Compound  Symmetry  Functional  Remark  ΔH_mix relative to TiCo (Pm-3m) and AlCo (Pm-3m) [meV per atom]
TiAl3Co4  Im-3m  AM05  doubtful: it includes the strain energy of another functional's geometry  -44.45